Simulation summary

Calculations on SrSc$_{2}$W$_{4}$Sb in Cmcm with r2SCAN meta-GGA yield a unit cell volume of 700.2 Å³ and a number of formula units Z of 4.

Calculations on MgHf4Zn in P4/mmm with GGA-PBEsol yield a unit cell volume of 123.1 Å³ and a number of formula units Z of 1.

With r2SCAN meta-GGA, we obtain for TlMoO$_{3}$ in Fd$\bar{3}$m a volume of the conventional unit cell (Z = 16) of 1162 Å³.

With r2SCAN meta-GGA, we obtain for black dioptase (copper metasilicate) in R$\bar{3}$ a cell volume (hexagonal axes, Z = 18) of 1400 Å³.

With r2SCAN-L, we obtain for LuGa$_{2}$Al$_{2}$ in I4/mmm a cell volume V of 182.6 Å³ and a number of atoms in the cell of 10.

Calculations on potassium pentazolate in Cmcm with r2SCAN meta-GGA yield a volume of the unit cell of 381.6 Å³, a number of atoms in the cell of 24 and a volume per atom of 15.90 Å³.

With r2SCAN+U, we obtain for Sr$_{3}$CrSn$_{2}$O$_{9}$ in C2/m a volume of the unit cell (Z = 2) of 378.9 Å³.

With MACE-MPA-0 (machine-learned potential), we obtain for CsCl-type MnHg in Pm$\bar{3}$m a volume of the conventional unit cell (Z = 1) of 36.57 Å³.

Calculations on Ba$_{2}$CuO$_{3}$ in Immm with PET-OMat-S (machine-learned potential) yield a conventional cell volume of 211.6 Å³, a number of atoms in the cell of 12 and a volume per atom of 17.63 Å³.

Calculations on Sr$_{3}$BiO in Pm$\bar{3}$m with r2SCAN+rVV10 yield a unit cell volume of 135.1 Å³ and a number of atoms in the cell of 5.

With DFT-LDA, we obtain for CdMnSe$_{2}$ in R3m (remark: not the ground state) a unit cell volume (hexagonal axes, Z = 3) of 306.6 Å³ and a volume per atom of 25.55 Å³.

Calculations on indium in Im$\bar{3}$m with OFR2 yield a unit cell volume of 51.97 Å³ and a number of atoms in the cell of 2.